Calculated properties

Compound & Symmetry & Method & Result \\
\hline
SbTe$_{3}$ & R3m & PET-OMat-S (machine-learned potential) & volume of the conventional unit cell (hexagonal axes, 12 atoms) 388.9 Å³ \\
K$_{2}$VBr$_{2}$F$_{4}$ & I4/mmm & DFT (r2SCAN) & volume of the conventional unit cell 401.9 Å³; number of formula units Z 2 \\
BaAl$_{2}$SnO$_{6}$ & P4/mmm & DFT-PBEsol & volume of the conventional unit cell (Z = 1) 106.6 Å³; volume per atom 10.66 Å³ \\
Fe3B & Cmcm & DFT (r2SCAN) & volume of the conventional unit cell (16 atoms) 158.9 Å³ \\